{"formula": "InAlPAs", "sg": "R3m", "xc": "N12", "volume of the conventional unit cell (hexagonal axes, 12 atoms) [Å³]": 283.0}
{"formula": "LiVTe2O9", "sg": "P-1", "xc": "r²SCAN+U", "volume of the conventional unit cell [Å³]": 329.2, "number of atoms in the cell": 26}
{"formula": "VW7Mo4Pd4", "sg": "No. 107", "xc": "HSE", "volume of the conventional unit cell [Å³]": 487.1, "number of formula units Z": 2}
{"formula": "HfTiO4", "sg": "No. 7", "xc": "PET-OMat-S (machine-learned potential)", "volume of the conventional unit cell [Å³]": 131.6, "number of atoms in the cell": 12}
{"formula": "olivine LiFePO4", "xc": "r²SCAN+U", "volume of the conventional unit cell (Z = 4) [Å³]": 290.6}
{"formula": "Sr2Ni2S5O", "sg": "Amm2", "xc": "r²SCAN", "volume of the conventional unit cell (Z = 2) [Å³]": 373.4, "volume per atom [Å³]": 18.67}
{"formula": "Ta2GeC", "sg": "No. 194", "xc": "r²SCAN", "volume of the conventional unit cell (8 atoms) [Å³]": 113.1}
{"formula": "Ni2Cr2O7", "sg": "No. 12", "xc": "r²SCAN+U", "volume of the conventional unit cell [Å³]": 251.9, "number of formula units Z": 2}
{"formula": "PtCu2P2", "sg": "No. 2", "xc": "r²SCAN+rVV10", "volume of the conventional unit cell [Å³]": 989.8, "number of atoms in the cell": 70}
{"formula": "SrZrF6", "sg": "No. 225", "xc": "r²SCAN0", "volume of the conventional unit cell (32 atoms) [Å³]": 689.9}
{"formula": "Zr4CrMn3", "sg": "No. 123", "xc": "GGA-PBEsol", "remark": "doubtful", "volume of the conventional unit cell [Å³]": 127.0, "number of formula units Z": 1}
{"formula": "BaLaCuS2Se", "sg": "Cmcm", "xc": "r²SCAN", "volume of the conventional unit cell [Å³]": 641.2, "number of atoms in the cell": 24}
{"formula": "Sn3GeS4", "sg": "No. 13", "xc": "GGA-PBEsol", "volume of the conventional unit cell (16 atoms) [Å³]": 363.1}
{"formula": "Ba4Zn6F19", "sg": "No. 197", "xc": "r²SCAN", "volume of the conventional unit cell (Z = 2) [Å³]": 849.1, "volume per atom [Å³]": 14.64}
{"formula": "Sr2BiTaO6", "sg": "No. 2", "xc": "HSE", "volume of the conventional unit cell [Å³]": 592.0, "number of atoms in the cell": 40}
{"formula": "InAl2N3", "sg": "Cc", "xc": "r²SCAN", "volume of the conventional unit cell (24 atoms) [Å³]": 285.4}
{"formula": "Mg2NiN2", "sg": "C2/m", "xc": "vdW-DF-cx", "remark": "doubtful: it relaxed to a cell whose proportions differ from the given one's by over 8%", "volume of the conventional unit cell (20 atoms) [Å³]": 238.3, "volume per atom [Å³]": 11.92}
{"formula": "C24H15F6O8AsS8", "sg": "No. 2", "xc": "rVV10", "volume of the conventional unit cell (62 atoms) [Å³]": 704.9}
{"formula": "C11H17NSe3", "sg": "No. 1", "xc": "rVV10", "volume of the conventional unit cell [Å³]": 328.3, "number of atoms in the cell": 32}
{"formula": "Sr2(VO)3(SeO3)5", "sg": "No. 62", "xc": "SCAN", "volume of the conventional unit cell [Å³]": 1606, "number of formula units Z": 4}
{"formula": "In3GaYN5", "sg": "R3m", "xc": "GGA-PBE", "volume of the conventional unit cell (hexagonal axes, 30 atoms) [Å³]": 471.8}
{"formula": "La16CdNi7Ir8O48", "sg": "No. 2", "xc": "r²SCAN+U", "volume of the conventional unit cell (Z = 1) [Å³]": 1008}
{"formula": "half-Heusler YPtSb", "xc": "r²SCAN0", "volume of the conventional unit cell [Å³]": 280.9, "number of formula units Z": 4}
{"formula": "Cu2Ag3", "sg": "No. 129", "xc": "r²SCAN", "volume of the conventional unit cell [Å³]": 149.6, "number of formula units Z": 2}